Simulation summary

Compound  Space group  Case  Theory  Result
orthorhombic Cu₃AsS₄  -  neutral vacant copper site (Va_Cu), 4b site (0.25, 0.33, 0.5), under Cu-rich conditions  DFT (r2SCAN)  unrelaxed formation energy 0.65 eV
Ta₂Pt₃S₈  #55  neutral vacant tantalum site (Va_Ta), in the tantalum-rich limit  DFT (r2SCAN)  unrelaxed formation energy 8.08 eV; change of net moment 1 μB
Cu₅SnO₄(BO₃)₂  #14  neutral vacant boron site (Va_B), Wyckoff position 4e at (0.32, 0.25, 0.13), B-rich limit  DFT (r2SCAN)  unrelaxed formation energy 10.07 eV
corundum-type Mg4Ta2O9  P-3c1  neutral Ta vacancy, Ta-rich  DFT (r2SCAN)  unrelaxed formation energy 19.21 eV; change of net moment 1 μB
Ti5CuSb3  P63/mcm  neutral Cu vacancy, Cu-rich  DFT (r2SCAN)  unrelaxed formation energy 0.86 eV
Sr₇Zr(BO₃)₆  #148  neutral vacant boron site (Va_B), in the boron-rich limit  DFT (r2SCAN)  unrelaxed formation energy 10.84 eV; change of net moment 1 μB
LaBi₃S₆  #11  neutral vacant sulfur site (Va_S), Wyckoff position 2e at (0.58, 0.25, 0.41), S-rich limit  r2SCAN+rVV10  unrelaxed formation energy 2.32 eV; change of net moment 0.0 μB
Sc₂InS  #166  neutral vacant scandium site (Va_Sc), in the scandium-rich limit  DFT (r2SCAN)  unrelaxed formation energy 2.32 eV; change of net moment 0.0 μB
Au₂GeS₃  #36  neutral vacant sulfur site (Va_S), 8b site (0.16, 0.22, 0.26), under S-rich conditions  r2SCAN+rVV10  unrelaxed formation energy 3.25 eV; change of net moment 0.0 μB
Ba₂Ir₃O₉  #197  neutral vacant barium site (Va_Ba), in the barium-rich limit  DFT (r2SCAN)  unrelaxed formation energy 7.86 eV; change of net moment 1.3 μB
Si₂BAs  #122  neutral vacant boron site (Va_B), in the boron-rich limit  DFT (r2SCAN)  unrelaxed formation energy 3.87 eV; change of net moment 0.8 μB
BaCu₃O₄  #65  neutral vacant oxygen site (Va_O), in the oxygen-rich limit  DFT (r2SCAN)  unrelaxed formation energy 3.16 eV; change of net moment 0.0 μB